Computed values

Q: What does r2SCAN meta-GGA give for the calcium rhodium iridium oxide Ca$_{2}$RhIrO$_{6}$ (C2/m)?
A: The elastic tensor component C$_{44}$ is 63.0 GPa, the elastic tensor component C$_{55}$ is 69.2 GPa, the elastic tensor component C$_{66}$ is 95.5 GPa, the elastic tensor component C$_{15}$ is 2.3 GPa, the elastic tensor component C$_{25}$ is 4.1 GPa and the elastic tensor component C$_{35}$ is 0.0 GPa.

Task: estimate the r2SCAN meta-GGA result for the zirconium tantalum gallium carbide ZrTaGaC (P$\bar{6}$m2).
Answer: elastic tensor component C$_{11}$ 310 GPa, elastic tensor component C$_{12}$ 97.4 GPa, elastic tensor component C$_{13}$ 119 GPa, elastic tensor component C$_{33}$ 272 GPa and elastic tensor component C$_{44}$ 122 GPa

Task: estimate the r2SCAN meta-GGA result for MgNi$_{3}$Al$_{9}$ intermetallic (C2/m).
Answer: elastic tensor component C$_{46}$ 0.7 GPa

Task: estimate the r²SCAN+rVV10 result for CuYSrTe3 (No. 63).
Answer: elastic tensor component C$_{11}$ 94.0 GPa, elastic tensor component C$_{12}$ 30.9 GPa, elastic tensor component C$_{13}$ 18.1 GPa, elastic tensor component C$_{22}$ 65.2 GPa, elastic tensor component C$_{23}$ 27.2 GPa and elastic tensor component C$_{33}$ 81.8 GPa

Q: What does r2SCAN meta-GGA give for Y$_{3}$CuAl$_{3}$Sn$_{2}$ intermetallic (P$\bar{6}$2m)?
A: The elastic tensor component C$_{11}$ is 121 GPa, the elastic tensor component C$_{12}$ is 53.8 GPa, the elastic tensor component C$_{13}$ is 51.6 GPa, the elastic tensor component C$_{33}$ is 149 GPa and the elastic tensor component C$_{44}$ is 67.2 GPa.

Q: What does r²SCAN+rVV10 give for the barium manganese selenide BaMnSe$_{2}$ (P2$_{1}$/c)?
A: The elastic tensor component C$_{11}$ is 56.5 GPa, the elastic tensor component C$_{12}$ is 33.5 GPa, the elastic tensor component C$_{13}$ is 23.9 GPa, the elastic tensor component C$_{22}$ is 52.7 GPa, the elastic tensor component C$_{23}$ is 29.5 GPa and the elastic tensor component C$_{33}$ is 59.1 GPa.

Q: What does r²SCAN+U+rVV10 and HSE06 give for NH4V(NH3)O(PO4) (P21)?
A: The elastic tensor component C$_{11}$ is 66.8 GPa, the elastic tensor component C$_{12}$ is 37.0 GPa, the elastic tensor component C$_{13}$ is 37.7 GPa, the elastic tensor component C$_{22}$ is 90.0 GPa, the elastic tensor component C$_{23}$ is 30.4 GPa and the elastic tensor component C$_{33}$ is 61.9 GPa.

Q: What does r2SCAN meta-GGA give for Mn3CoP4 (Pm)?
A: The elastic tensor component C$_{46}$ is -5.8 GPa.

Q: What does r²SCAN+rVV10 give for K2CuVSe4 (Fddd)?
A: The elastic tensor component C$_{11}$ is 76.4 GPa, the elastic tensor component C$_{12}$ is 18.2 GPa, the elastic tensor component C$_{13}$ is 13.7 GPa, the elastic tensor component C$_{22}$ is 33.2 GPa, the elastic tensor component C$_{23}$ is 11.4 GPa and the elastic tensor component C$_{33}$ is 38.2 GPa.

Task: estimate the r2SCAN meta-GGA result for Sr5Rh2 (C2/c).
Answer: elastic tensor component C$_{44}$ 19.2 GPa, elastic tensor component C$_{55}$ 17.7 GPa, elastic tensor component C$_{66}$ 10.5 GPa, elastic tensor component C$_{15}$ 0.3 GPa, elastic tensor component C$_{25}$ -3.0 GPa and elastic tensor component C$_{35}$ -3.4 GPa

Q: What does r2SCAN meta-GGA give for bismuth triborate (BiB$_{3}$O$_{6}$) (Pca2$_{1}$)?
A: The elastic tensor component C$_{11}$ is 320 GPa, the elastic tensor component C$_{12}$ is 58.4 GPa, the elastic tensor component C$_{13}$ is 71.5 GPa, the elastic tensor component C$_{22}$ is 315 GPa, the elastic tensor component C$_{23}$ is 47.5 GPa and the elastic tensor component C$_{33}$ is 349 GPa.

Q: What does r2SCAN meta-GGA give for Sc$_{2}$AuGa$_{2}$ intermetallic (P4/mbm)?
A: The elastic tensor component C$_{11}$ is 185 GPa, the elastic tensor component C$_{12}$ is 74.0 GPa, the elastic tensor component C$_{13}$ is 65.3 GPa, the elastic tensor component C$_{33}$ is 151 GPa, the elastic tensor component C$_{44}$ is 72.3 GPa and the elastic tensor component C$_{66}$ is 75.7 GPa.